{"formula": "cubic K6MgBr8", "sg": "Fm-3m, no. 225", "case": "temperature: 300", "xc": "Boltzmann equation in the hybrid HSE06", "average phonon linewidth-to-frequency ratio at room temperature from the Boltzmann transport equation with HSE06 [%]": 6.86}
{"formula": "orthorhombic MgVO3", "sg": "Cmcm, no. 63", "case": "temperature: 300", "xc": "Boltzmann equation in the hybrid HSE06", "average phonon linewidth-to-frequency ratio at room temperature from the Boltzmann transport equation with HSE06 [%]": 1.51, "off-diagonal share of the lattice thermal conductivity at room temperature in an HSE06 BTE calculation [%]": 2.22}
{"formula": "rhombohedral Zn2NiSeO6", "sg": "R3, no. 146", "case": "temperature: 300, grain: 20", "xc": "Boltzmann equation in the hybrid HSE06", "average phonon linewidth-to-frequency ratio at room temperature from the Boltzmann transport equation with HSE06 [%]": 2.49, "off-diagonal share of the lattice thermal conductivity at room temperature in an HSE06 BTE calculation [%]": 6.88}